Calculated properties

Calculations on C9H20Cl2N2O5Pt (P-1) with r2SCAN+rVV10 yield an electron effective mass at 2° from the b axis of 0.99 m_0 and an effective mass mn* for electrons 8° away from the a axis of 2.6 m_0. With r²SCAN, we obtain for Cu1 La1 Mg1 Se3 (P2_1/m) an effective mass mn* for electrons 3° away from the a axis of 0.35 m_0, a me* along b of 0.50 m_0 and an electron m* at 3° relative to the a–b plane normal of 1.3 m_0. With r²SCAN, we obtain for Al2 Ca1 F8 (C2/c) a me* (16° from [10−1]) of 0.56 m_0, a me* along b of 0.60 m_0 and a me* (23° from [101]) of 0.61 m_0. With r2SCAN+rVV10, we obtain for C4HCl2NO2 (P21/c) an effective electron mass along c* of 1.6 m_0, a me* along b of 5.5 m_0 and an electron effective mass along the a axis of 7.1 m_0. With r²SCAN, we obtain for CaAl2TiO6 (C2/c) an electron effective mass m* along a direction tilted 16° from the reciprocal axis a* of 11 m_0. With r²SCAN, we obtain for Ca2 Ga1 O5 Rh1 (Cmc2_1) a me* along b of 0.80 m_0, an electron effective mass along the a axis of 1.3 m_0 and an electron effective mass along [001] of 1.8 m_0. Calculations on Cs1 Nb1 O8 P2 (C2/m) with r²SCAN yield a me* along b of 0.74 m_0, an electron effective mass along the a axis of 2.3 m_0 and an effective electron mass along c* of 37 m_0. With r2SCAN+rVV10, we obtain for HfNI (R-3m) a me* in the ab plane of 0.63 m_0 and an electron effective mass along [001] of 14 m_0.